DFT results

| formula | space group | functional | isochoric specific heat at 298 K [J/(g K)] |
|---|---|---|---|
| monoclinic RbC4O2N2H3S | C2/m | r²SCAN | 0.673 |
| tetragonal MgGa2SiAs4 | I-42m | r²SCAN | 0.368 |
| Dy2O2(SO4) | C2/c | r²SCAN | 0.346 |
| monoclinic CaAl2O4 | P21/m | r²SCAN | 0.756 |
| orthorhombic BaAlSi4O3N5 | Cmc21 | r²SCAN | 0.531 |
| monoclinic SrSn3S4 | Pm | r2SCAN+rVV10 | 0.331 |
| cerussite (PbCO3) | - | r²SCAN | 0.313 |
| monoclinic FeSeS | P21/c | r²SCAN | 0.387 |
| avogadrite (KBF4) | Pnma | r²SCAN | 0.858 |
| rhombohedral K4MnBr6 | R-3c | r2SCAN+U+rVV10 | 0.389 |
| rhombohedral Y2CSe | R3m | r²SCAN | 0.333 |
| monoclinic YCrW2O8 | P2/c | r2SCAN+U | 0.353 |